First-principles data

| formula | symmetry | case | measured | method | remark | result |
|---|---|---|---|---|---|---|
| Cu$_2$LaTlF$_8$ | I422 | - | - | r2SCAN | - | electron mass (in the ab plane) 14 m_e; electron mass (along c) 5.6 m_e |
| SnCu$_2$MgS$_4$ | P$\bar{4}$2m | lattice parameters set to MgCu$_2$SnSe$_4$ values | unstrained SnCu2MgS4 (I-42m): band gap 1.6 eV | PBEsol | - | computed band gap 0.00 eV |
| ordered Al$_{0.6}$In$_{0.4}$N | Immm | lattice parameters set to Sc$_3$In$_2$N$_5$ values | - | r2SCAN | - | mean distance to the nearest neighbour 2.183 Å; mean distance from the Al site to its 6 nearest neighbours 2.251 Å |
| InMg$_2$BiN$_4$ | Pmn2$_1$ | - | - | HSE06 | - | volume 14.5 Å³/atom |
| GaNi$_2$Sc$_2$ | C2/c | - | - | r2SCAN | - | nearest neighbours (Ni–Ni) 2.33 Å; nearest neighbours (Ni–Ga) 2.43 Å; nearest neighbours (Sc–Ni) 2.64 Å |
| tetragonal Heusler FeRh$_2$Sb(001) surface | - | terminated by half a layer of FeSb over 2 Rh | - | r2SCAN | - | work function 4.30 eV |
| BN | F-43m | - | band gap 6.4 eV (zincblende, 300 K) | GW (G0W0@PBE) | - | computed band gap 6.12 eV |
| Cu2AlBSe4 | I-4 | at 600 K | - | r2SCAN | - | cubic forces at classical thermal displacements percent of harmonic 25; four phonon percent of heat carrying phonons scattering 16; tunnelling percent of conductivity 8 |
| CeAl$_2$Ge$_2$ | P-3m1, no. 164 | - | - | r2SCAN | - | formation energy -0.51 eV/atom |
| calcium ferrite-type Al$_2$MgO$_4$ | - | native Mg interstitial (Mg$_{i}$) | - | r²SCAN with HSE06 band edges | further charges may be stable | zero phonon line (hole capture at charge +1) 6.00 eV; relaxation energy (hole capture at charge +1) 1.76 eV; mean phonon energy (hole capture at charge +1) 69 meV; lower bound on the Huang Rhys factor (hole capture at charge +1) 25.6; classical barrier to nonradiative capture (hole capture at charge +1) 2.55 eV; emission peak if radiative (hole capture at charge +1) 4.24 eV |
| CaLaC4 | C2/m | - | - | r2SCAN | - | mean Bader basin volume (Ca) 13.1 Å³; mean Bader basin volume (La) 20.4 Å³; mean Bader basin volume (C) 16.3 Å³ |
| NiMn2O4 | P1 | - | - | r²SCAN+U | - | electrons per atom (filled shells, Ni 3d) 8.2; band centre from the valence band top (filled shells, Ni 3d) -3.62 eV; electrons per atom (filled shells, Mn 3d) 4.9; band centre from the valence band top (filled shells, Mn 3d) -4.16 eV; electrons per atom (filled shells, O 2p) 5.1; band centre from the valence band top (filled shells, O 2p) -4.42 eV |
| CoV$_3$N | Cmcm | - | - | r2SCAN | - | elastic constant (C11) 359 GPa; elastic constant (C12) 188 GPa; elastic constant (C13) 157 GPa; elastic constant (C22) 330 GPa; elastic constant (C23) 159 GPa; elastic constant (C33) 460 GPa |
| Zn5S2SeTe2 | Cm | neutral S vacancy (site 1 of 2), 30-atom cell | - | SCAN0 | - | computed widest gap near the Fermi level 3.184 eV; computed gap between filled and empty levels 3.184 eV |
| ilmenite-type SnZnO$_3$ | - | - | - | r²SCAN+U | - | volume 11.4 Å³/atom |
| Ga$_2$MgO$_4$ | P4$_1$22 | - | - | GW (G0W0@r²SCAN) | - | computed least direct gap 5.83 eV; quasiparticle weight at valence top 0.79; quasiparticle weight at conduction bottom 0.85; computed band gap with spin-orbit coupling 5.67 eV; computed least direct gap with spin-orbit coupling 5.82 eV |
| cubic Zn-Cl boracite (Zn$_3$B$_7$O$_{13}$Cl) | - | - | - | r2SCAN | - | volume 9.1 Å³/atom |
| Fe$_{55}$Al$_{17}$B$_{19}$C$_9$ amorphous alloy | - | - | - | r2SCAN | a learned potential made the glass | density 6.159 g/cm³; mean coordination 11.395; mean bond length 2.433 Å; formation energy 0.051 eV/atom |
| Ti$_3$SiC$_2$ MAX phase(10$\bar{1}$2) surface | - | - | - | r2SCAN | - | surface energy 2.39 J/m2 |
| Ag$_3$SbS$_4$ | Pmn2$_1$ | - | - | HSE06 | - | computed least direct gap 1.33 eV; density 4.83 g/cm³; energy above competing phases -9 meV/atom |
| LuNaAs$_2$O$_7$ | C2 | - | - | r2SCAN | - | mean distance from the Lu site to its 6 nearest neighbours 2.198 Å |
| Ag$_7$Rh | Fm$\bar{3}$m | - | - | PET-OMAD-S (machine-learned potential) | - | formation energy 0.10 eV/atom |
| InYS$_2$ | R3m | hole-type charge carriers | - | HSE06 with spin–orbit coupling | - | highest power factor over relaxation time (300 K) 2.8 ×10¹⁰ W/(m K² s); highest power factor over relaxation time (600 K) 7.6 ×10¹⁰ W/(m K² s); highest power factor over relaxation time (900 K) 13 ×10¹⁰ W/(m K² s) |
| RuTl$_2$Br$_6$ | C2/m | - | - | r²SCAN+rVV10 | - | energy above hull 0.0 meV/atom; cohesive energy 2.93 eV/atom; density 6.27 g/cm³; formation energy with spin-orbit coupling -0.638 eV/atom |